Simulation summary

PBEsol predicts that the indium yttrium scandium nitride In4YSc3N8 in P3m1, no. 156 has a cell volume V of 242.4 Å³ and a number of formula units Z of 1.
r²SCAN gives FeCo6 in C2/m a unit-cell volume of 155.1 Å³, a number of formula units Z of 2 and a volume per atom of 11.08 Å³.
r²SCAN gives the barium iron selenide Ba2FeSe in P21/m, no. 11 a cell volume V of 291.0 Å³, a number of formula units Z of 2 and a volume per atom of 36.38 Å³.
PBEsol predicts that the magnesium chromium boride Mg2CrB6 in P6/mmm, no. 191 has a unit-cell volume of 79.03 Å³ and a number of formula units Z of 1.
r²SCAN predicts that TaVWCrAgAl in P4mm, no. 99 has a volume of the conventional unit cell of 1142 Å³, a number of formula units Z of 12 and a volume per atom of 15.86 Å³.
PBE+U predicts that AgCrF5 in P21/c has a unit-cell volume of 402.6 Å³, a number of atoms in the cell of 28 and a volume per atom of 14.38 Å³.
r2SCAN+rVV10 gives SnPtSSe3 in Pm, no. 6 a unit-cell volume of 137.6 Å³ and a number of formula units Z of 1.
r²SCAN gives triclinic CuWO4 in P-1 (remark: not the ground state) a cell volume of 133.5 Å³ and a number of atoms in the cell of 12.
LDA gives CuPdNiGa in F-43m a unit-cell volume of 193.8 Å³ and a number of atoms in the cell of 16.
r2SCAN+rVV10 predicts that Cu3SF in R32, no. 155 has a cell volume V (hexagonal axes) of 213.5 Å³ and a number of atoms in the cell of 15.
r2SCAN+U gives the cobalt iron technetium oxide CoFe2TcO6 in R32, no. 155 a unit cell volume (hexagonal axes) of 625.2 Å³ and a number of atoms in the cell of 60.
PBEsol predicts that the yttrium scandium iron oxide Y5ScFe2O2 in Amm2, no. 38 (remark: doubtful) has a cell volume of 363.7 Å³, a number of atoms in the cell of 20 and a volume per atom of 18.18 Å³.
PET-OMat-S (machine-learned potential) gives YZn4Al8 intermetallic in I4/mmm, no. 139 a volume of the conventional unit cell (Z = 2) of 444.8 Å³.
PBE predicts that the barium europium oxide BaEu3O4 in Pm-3m, no. 221 has a conventional cell volume (Z = 1) of 141.6 Å³ and a volume per atom of 17.70 Å³.
LDA gives Ag2PbSnS2Se2 in C2, no. 5 a volume of the conventional unit cell (16 atoms) of 382.2 Å³.
HSE06 predicts that the titanium rhodium bismuth arsenide Ti4Rh4Bi3As in P-43m, no. 215 has a volume of the unit cell (12 atoms) of 227.4 Å³.